Computed values

CsMnIO₆ in P312 was studied in r²SCAN, where its EFG Vzz (Cs) equals -17.1 ×10²¹ V/m², its electric field gradient asymmetry η at the cesium nucleus equals 0.00, its Cs quadrupolar coupling magnitude equals 1.42 MHz, its frequency of the uppermost Cs NQR line equals 0.305 MHz, its EFG Vzz (Mn) equals 1.40 ×10²¹ V/m² and its electric field gradient asymmetry η at the manganese nucleus equals 0.00.